Simulation summary

Cs4KAuSn4 (I-4)
functional: r²SCAN
mean atomic volume: 64 Å³ per atom

ZnHgSSe (P3m1), at 1 GPa
functional: GLLB-SC
hole effective mass (harmonic mean over directions): 0.218 m₀

LiAgI2 (Pna2_1)
functional: r2SCAN+rVV10
mean atomic volume: 33 Å³ per atom

Co3TeCl4 (I2_12_12_1)
functional: r2SCAN+U
ρ: 2.70 g/cm3
energy above the lowest-energy combination of other phases: 75 meV per atom

hcp Zn (P63/mmc), at 12 GPa
functional: GGA-PBEsol
remark: doubtful
average Fermi velocity: 14.12 10⁵ m/s

CsLu3As2Se2 (R-3m), gap: HSE06, wavelength: 800, thickness: 500
functional: an independent-particle absorption spectrum (r2SCAN+rVV10, shifted to HSE06's gap)
computed energy of the absorption threshold above the fundamental gap: 1.38 eV
polarization-dependent absorption edge shift: 0.12 eV
abs. coeff. (800 nm): 0.00 per μm
photovoltaic efficiency limit for an absorber thickness of 500 nm: 3.6 %
n(800 nm): 3.31
birefringence Δn at 800 nm: 0.265

AsI2F3 (I-4)
functional: r2SCAN+D4
mean atomic volume: 25 Å³ per atom

BaAlSi (P-6m2)
functional: PW91
D(E) averaged from about 0.2 eV below to about 0.2 eV above EF: 0.564 states/eV per atom
average Fermi velocity: 4.179 10⁵ m/s

RuO2 (P4_2/mnm)
functional: LDA
D(E) averaged from about 0.2 eV below to about 0.2 eV above EF: 0.542 states/eV per atom

Ca2RuH6 (Fm-3m)
functional: r²SCAN
formation enthalpy: -0.7 eV/atom

BaPb2S3 (C2/m)
functional: r2SCAN+rVV10
energy above the lowest-energy combination of other phases: 16 meV per atom

Li4BeZnGe2 (R3m)
functional: r²SCAN
ρ: 3.89 g/cm3
energy above the lowest-energy combination of other phases: 47 meV per atom
cohesive energy Ec: 2.71 eV/atom